Simulation summary

derived from AMSET without the carriers' screening of phonons (r²SCAN's bands fitted to HSE06's, with spin-orbit coupling), and from the phonons' Boltzmann equation (r²SCAN) gives Sc3InS6 (R3) a maximum p-type thermoelectric figure of merit at 900 K (κL scaled from 300 K) of 0.43.